## Ag3ITe in No. 59
r2SCAN+rVV10 results
crystal density: 7.29 g cm⁻³
E_hull (compound itself excluded from the hull): 4 meV per atom
cohesive energy of the solid: 2.84 eV/atom